| Crystal | Space group | Functional | Remark | Result |
|---|---|---|---|---|
| monoclinic GeSi11C12 | Pm, no. 6 | HSE06+D3 | - | unit cell volume (24 atoms) 244.3 Å³ |
| VNi2Si3 | P-4m2 | HISS | - | unit cell volume 77.44 Å³; number of atoms in the cell 6 |
| hexagonal nickel carbide | P6322, no. 182 | DFT-HSE06 | - | cell volume (8 atoms) 76.06 Å³ |
| tetragonal ScPd6Sb | P4/mmm, no. 123 | r²SCAN+SOC | - | unit cell volume 127.3 Å³; number of atoms in the cell 8; volume per atom 15.91 Å³ |
| rhombohedral zinc germanium nitride | R-3m, no. 166 | DFT-PBEsol | - | unit-cell volume (hexagonal axes, 12 atoms) 114.1 Å³ |
| tetragonal VNi5As | P4/mmm, no. 123 | DFT-PBEsol | - | volume of the conventional unit cell 82.87 Å³; number of formula units Z 1; volume per atom 11.84 Å³ |
| CaCu4Sb2 | R-3m | DFT-r2SCAN | - | cell volume V (hexagonal axes) 385.0 Å³; number of formula units Z 3 |
| TaV3O8 | Cmmm | DFT-PBE | - | unit cell volume 253.6 Å³; number of atoms in the cell 24 |
| orthorhombic Li2LaPd2 | Fmmm, no. 69 | PET-MAD-S 1.6 (machine-learned potential) | - | unit cell volume 388.3 Å³; number of atoms in the cell 20 |
| trigonal TiNb2CN2 | P-3m1, no. 164 | AM05 | - | unit cell volume (Z = 1) 62.07 Å³; volume per atom 10.34 Å³ |
| trigonal Mg4V2O9 | P-3c1, no. 165 | DFT-PBE | - | cell volume (30 atoms) 306.8 Å³ |
| tetragonal Cs3NiCl5 | I4/mcm, no. 140 | DFT-PBE | - | volume of the unit cell (36 atoms) 1318 Å³ |
| AuRh2Se4 | Fd-3m | DFT-r2SCAN | - | conventional cell volume 1168 Å³; number of atoms in the cell 56 |
| tetragonal Ba2ZrPbO6 | P4/mmm, no. 123 | MACE-MPA-0 (machine-learned potential) | - | unit cell volume (10 atoms) 159.3 Å³; volume per atom 15.93 Å³ |
| orthorhombic SnZrN2 | Ima2, no. 46 | DFT-PBEsol | - | unit cell volume 270.4 Å³; number of formula units Z 4 |
| cubic NbOsSb | F-43m, no. 216 | MACE-MPA-0 (machine-learned potential) | - | unit cell volume (12 atoms) 238.9 Å³ |
| VAs | I41md | DFT-r2SCAN | - | unit-cell volume (8 atoms) 119.6 Å³ |
| orthorhombic Ag2SiTe2S | Cmc21, no. 36 | DFT-r2SCAN | - | conventional cell volume 647.3 Å³; number of formula units Z 4; volume per atom 26.97 Å³ |
| Mn2Co6As2P | Pmmn | DFT-PBE | - | cell volume V (22 atoms) 263.6 Å³ |
| tetragonal Na4SnTe4 | P-421c, no. 114 | DFT-PBE | - | unit cell volume (18 atoms) 625.0 Å³ |
| hexagonal RbCdCO3H | P-6m2, no. 187 | DFT-r2SCAN | - | cell volume (Z = 1) 100.8 Å³ |
| trigonal Ga2TeSe | P3m1, no. 156 | PBE+D3(BJ) | - | unit cell volume 436.2 Å³; number of formula units Z 4 |
| trigonal Au5Ag4Sb | P3m1, no. 156 | DFT-PBEsol | - | volume of the conventional unit cell 198.2 Å³; number of atoms in the cell 10 |
| rhombohedral In7As4Sb3 | R3, no. 146 | PBEsol0 | - | unit-cell volume (hexagonal axes, Z = 3) 1259 Å³ |
| tetragonal Lu2Mn3FeB4 | P42/mcm, no. 132 | DFT-r2SCAN | - | unit cell volume (Z = 2) 231.2 Å³; volume per atom 11.56 Å³ |
| monoclinic Cd3SbCl3 | Pm, no. 6 | DFT-PBEsol | - | unit cell volume (Z = 1) 229.9 Å³ |
| TaSbSe5 | I4mm | DFT-PBE | - | cell volume 657.4 Å³; number of formula units Z 2; volume per atom 46.96 Å³ |
| pyrochlore indium germanate | - | DFT-r2SCAN | - | unit cell volume (Z = 8) 928.2 Å³; volume per atom 10.55 Å³ |
| FePd6Ag | P4/mmm | EAM (force field) | - | unit-cell volume 116.8 Å³; number of formula units Z 1; volume per atom 14.60 Å³ |
| tetragonal LiBaAlBi2 | I-4m2, no. 119 | DFT-r2SCAN | - | unit cell volume (Z = 2) 298.6 Å³ |
| tetragonal Cu2BeSnTe4 | I-42m, no. 121 | r²SCAN+rVV10 | - | conventional cell volume 425.8 Å³; number of atoms in the cell 16; volume per atom 26.61 Å³ |
| tetragonal Pt3Al | P4/mbm, no. 127 | EAM (force field) | doubtful | cell volume (Z = 4) 240.2 Å³ |